* MnTeSe₄ (space group P2/m): r²SCAN with spin–orbit coupling orbital magnetic moment of manganese with spins along the b axis 0.030 μB
* NbFeN (space group P4/nmm): r²SCAN with spin–orbit coupling orbital moment of Nb for c-axis magnetisation -0.005 μB, m_orb(Nb) for M ∥ a -0.012 μB
* V₃CrGaSe₈ (space group R3m): r²SCAN with spin–orbit coupling orbital moment of V for c-axis magnetisation -0.015 μB, m_orb(V) for M ∥ a -0.028 μB
* YFeB2 (space group Pnma): r²SCAN with spin–orbit coupling orbital moment of Fe for c-axis magnetisation 0.037 μB
* Co2Zn3Si (space group Fd-3m): r²SCAN with spin–orbit coupling m_orb(Co) for M ∥ a 0.020 μB
* Ti2CrSi2 (space group P4/mbm): r²SCAN with spin–orbit coupling m_orb(Ti) for M ∥ a -0.007 μB
* Fe₄MnHf₅ (space group P4/mmm): r²SCAN with spin–orbit coupling orbital moment of Mn for c-axis magnetisation -0.037 μB, m_orb(Mn) for M ∥ a -0.030 μB
* Mn₆NbTi₅ (space group Immm): r²SCAN with spin–orbit coupling m_orb(Nb) for M ∥ a -0.014 μB, orbital magnetic moment of niobium with spins along the b axis -0.014 μB
* Co₄ScBaP₄ (space group P4/mmm): r²SCAN with spin–orbit coupling orbital moment of Sc for c-axis magnetisation 0.003 μB
* CoNi₂Ge (space group I4/mmm): r²SCAN with spin–orbit coupling orbital moment of Co for c-axis magnetisation 0.071 μB, m_orb(Co) for M ∥ a 0.064 μB
* SrAcCrO4 (space group I4mm): r²SCAN with spin–orbit coupling orbital moment of Cr for c-axis magnetisation -0.021 μB, Cr orbital moment for magnetization along [1 −1 0] -0.026 μB
* PtRhCoHf (space group Pmmm): r²SCAN with spin–orbit coupling orbital magnetic moment of hafnium with spins along the b axis -0.006 μB, orbital magnetic moment of cobalt with spins along the b axis 0.069 μB, orbital moment of Co for c-axis magnetisation 0.049 μB
* ZnRu₃Y₂ (space group R-3m): r²SCAN with spin–orbit coupling orbital moment of Y for c-axis magnetisation -0.001 μB
* CoFe₁₂Ge₃ (space group Pm-3m): r²SCAN with spin–orbit coupling m_orb(Co) for M ∥ a 0.069 μB, m_orb(Ge) for M ∥ a 0.002 μB
* NiFeCaAs₂ (space group I-4m2): r²SCAN with spin–orbit coupling orbital moment of Ni for c-axis magnetisation 0.001 μB
* VNi2Pd6 (space group C2/m): r²SCAN with spin–orbit coupling orbital magnetic moment of nickel with spins along the b axis 0.076 μB